crystal & space group & method & remark & total spin moment [μB per formula unit] \\
\hline
CdMnSe2 & Pm & PBE+U & - & 0.00 \\
CrAgGe$_{2}$ (chromium silver germanide) & Pbcm, No. 57 & DFT-r2SCAN & the magnetic order is undecided & 0.00 \\
Ga$_{2}$BiAs (gallium bismuth arsenide) & I-42d, No. 122 & r2SCAN+rVV10 & - & 0.00 \\
Be$_{8}$Si$_{3}$ (beryllium silicide) & Ibam, No. 72 & DFT-r2SCAN & - & 0.00 \\
LiMn(SO$_{4}$)F & P-1, No. 2 & r2SCAN+U & - & 0.00 \\
Heusler MnRh$_{2}$Al & - & optB86b-vdW & other calculations of this phase find no net moment & 4.06 \\
ScCoNi4 & F-43m & DFT-r2SCAN & - & 3.29 \\
Sc$_{3}$Ta$_{2}$S$_{10}$ (scandium tantalum sulfide) & P-1, No. 2 & r2SCAN+D4 & - & 0.00 \\
Ca$_{2}$MoCuN$_{2}$ (calcium molybdenum copper nitride) & Pmmm, No. 47 & DFT-HSE06 & another spin order may be lower & 2.93 \\
TiVO$_{4}$ (titanium vanadium oxide) & Cmmm, No. 65 & DFT-r2SCAN & - & 1.00 \\
Ca$_{2}$BiCl (calcium bismuth chloride) & R-3m, No. 166 & r2SCAN+rVV10 & - & 0.00 \\
RbBiIn$_{2}$O$_{6}$ (rubidium bismuth indium oxide) & P6$_{3}$/m, No. 176 & DFT-r2SCAN & - & 0.00 \\
Sc-Ti-W-Zn compound ScTi$_{5}$W$_{2}$Zn$_{4}$ & I4/mmm, No. 139 & DFT-PBEsol & - & 0.40 \\
Sr3RuFe2S9 & P-3m1 & SCAN+rVV10 & another spin order may be lower & 10.98 \\
TiVNi$_{2}$Si$_{4}$ (titanium vanadium nickel silicide) & P4/mmm, No. 123 & DFT-HSE06 & another spin order may be lower & 1.24 \\
Co3Au3In2 & Pm & DFT-PBEsol & - & 0.00 \\
BaFe2As2 & I4/mmm & r2SCAN+rVV10 & - & 0.00 \\
Hf$_{3}$Cu$_{4}$Ge$_{2}$ (hafnium copper germanide) & P-62m, No. 189 & DFT-r2SCAN & - & 0.00 \\
Ca$_{6}$As$_{2}$PS & P2$_{1}$/c, No. 14 & r2SCAN+rVV10 & - & 1.0 \\
cubic perovskite calcium manganese oxide & - & HSE12s & not the ground state & 3.0 \\
NaLaSiO4 & Pnma & DFT-r2SCAN & - & 0.00 \\
B34O9S28 & P1 & r2SCAN+rVV10 & - & 0.00 \\
RbHg4 & I4/mmm & DFT-r2SCAN & - & 0.00 \\
NaAuTe (sodium gold telluride) & P6$_{3}$/mmc, No. 194 & DFT-r2SCAN & - & 0.00 \\
Rb$_{2}$CoPdCl$_{6}$ (rubidium cobalt palladium chloride) & Fm-3m, No. 225 & r2SCAN+U+rVV10 & - & 1.0 \\
Ba-Cu-Sn compound BaCuSn$_{3}$ & I4mm, No. 107 & DFT-PBE & - & 0.00 \\
dicobalt germanide & P4/nmm, No. 129 & DFT-PBEsol & - & 1.82 \\
Bi$_{4}$Ge$_{6}$O$_{17}$Se & P1, No. 1 & r2SCANh & - & 0.00 \\
Re-Fe-Co compound Re$_{3}$FeCo$_{4}$ & I4/mmm, No. 139 & LDA (VWN) & - & 0.00 \\
Ta$_{2}$Re$_{2}$S$_{7}$Se & P3m1, No. 156 & rVV10 & another spin order may be lower & 0.72 \\
Zn$_{2}$Ni$_{2}$O$_{5}$ (zinc nickel oxide) & P-1, No. 2 & r2SCAN+U & the magnetic order is undecided & 2.00 \\
MgNi & Pm-3m & DFT-r2SCAN & - & 0.19 \\